When BeCdGe2As4 (I-4, tetragonal) is calculated with r2SCAN+SOC (remark: The undoped crystal's own electrons and holes change the coefficient by 10 μV/K or more up to 10¹⁸ per cm³ at 600 K and up to 10¹⁹ at 900 K, and the second set's often at heavier doping and lower temperature too. Those values hang on the gap, and on giving electrons and holes the same relaxation time. r2SCAN usually makes a gap too narrow. HSE06 gives these bands a gap of 0.91 eV), the undoped Seebeck coefficient (300 K) is -205 μV/K, the undoped Seebeck coefficient (600 K) is -150 μV/K and the undoped Seebeck coefficient (900 K) is -98 μV/K.
We ran r2SCAN+SOC on beta-lanthanum disulphide (remark: The undoped crystal's own electrons and holes change the coefficient by 10 μV/K or more up to 10¹⁸ per cm³ at 900 K, and the second set's often at heavier doping and lower temperature too. Those values hang on the gap, and on giving electrons and holes the same relaxation time. r2SCAN usually makes a gap too narrow. HSE06 gives these bands a gap of 1.30 eV) and found that its undoped Seebeck coefficient (b, 600 K) is -790 μV/K, its undoped Seebeck coefficient (b, 900 K) is -561 μV/K, its undoped Seebeck coefficient (c, 600 K) is -201 μV/K and its undoped Seebeck coefficient (c, 900 K) is -130 μV/K.